DFT results

B2 MgAg (Pm-3m) (+1.6% biaxial strain in the (110) plane) was studied in GGA-PBEsol, where its bulk resistivity at room temperature equals 4 uOhm cm. In experiments on unstrained MgAg (Pm-3m), the resistivity is 4.873 μΩ cm. PtBeSi (F-43m) was studied in r²SCAN, where its bulk modulus K equals 168 GPa. Within r2SCAN+rVV10, L11 PtCu (R-3m) is found to have a calculated Eg of 0.0 eV. Within LDA, rhombohedral BaTiO3 (R3m) (+3% uniaxial strain along [0001], other dimensions held) (remark: doubtful) is found to have a reciprocal of the direction-averaged inverse hole effective mass of 1.179 mₑ.